First-principles data

- melt-quenched amorphous Co₆₉B₂₄Zr₇: r²SCAN (remark: a learned potential made the glass) volumetric mass density 8.057 g/cm3, formation energy per atom -0.070 eV per atom
- Nb₃CuBa₄O₁₂ (Im-3m, #229): r²SCAN shifted to the HSE06 gap absorption coefficient at 589 nm from direct transitions 0.44 per μm, ideal solar cell efficiency for a 0.5 μm thick absorber with direct absorption only 16.3 %
- Hg₇S₂Se₃Te₂ (R3m, #160), on the lattice of Cd7S2Se3Te2: WC computed VBM–CBM gap 0.00 eV
- Bi₂Sb₂Te₃Se₃ (R3m, #160): r²SCAN+SOC spin-orbit-induced spin splitting in the valence band 73 meV, valence-band spin-splitting coefficient α 1.2 eV Å, conduction band spin-splitting energy 230 meV, spin-splitting coefficient α for conduction electrons 3.0 eV Å
- Ti2S3 (Cc): r²SCAN modulus of elasticity in shear 60.2 GPa, tensile modulus 145 GPa, Poisson's ratio (μ) 0.20, ρ_calc 3.63 g/cm3, K 81.1 GPa, Ranganathan–Ostoja-Starzewski anisotropy index 0.04 [expt.: Ti2S3 (cubic, Fd-3m): density 3.584 g/cm³]
- BaH₆F₈ (P-62c, #190): r²SCAN ΔEf -2.22 eV per atom
- Au₃PdLa₃ (Imm2, #44): r²SCAN La-5d N(EF) per eV per La atom 1.08, La-4f N(EF) per eV per La atom 0.11, Pd-4d N(EF) per eV per Pd atom 0.11, Au-5d N(EF) per eV per Au atom 0.048
- Cr₂BiAgO₈ (I-4, #82), positive charge carriers (holes): r²SCAN+SOC (remark: The undoped crystal's own electrons and holes change the coefficient by 10 μV/K or more up to 10¹⁹ per cm³ at 900 K, and the second set's often at heavier doping and lower temperature too. Those values hang on the gap, and on giving electrons and holes the same relaxation time. r2SCAN usually makes a gap too narrow. HSE06 gives these bands a gap of 2.28 eV; The holes are so heavy that they may hop rather than move in bands, which the calculation assumes) thermoelectric power (TEP) at 600 K with doping of 1e+18 per cubic centimetre 826 μV/K, thermoelectric power (TEP) at 600 K with doping of 1e+19 per cubic centimetre 628 μV/K, thermoelectric power (TEP) at 600 K with doping of 1e+20 per cubic centimetre 429 μV/K, thermoelectric power (TEP) at 600 K with doping of 1e+21 per cubic centimetre 232 μV/K